CdSbS2Cl [Pnma] by HSE06, with r2SCAN's spin-orbit correction => calculated band gap in the photodiode 2.38 eV
magnesium thioaluminate (MgAl2S4) [I-4], wavelength: 248, thickness: 2000, diameter: 50, bias: 3, gap: HSE06, bands: semilocal by HSE06, without spin-orbit coupling => calculated band gap in the photodiode 4.44 eV